According to HSE, RhNiSi4 (R-3m, no. 166) has a cell volume V (hexagonal axes, 18 atoms) of 249.5 Å³ and a volume per atom of 13.86 Å³.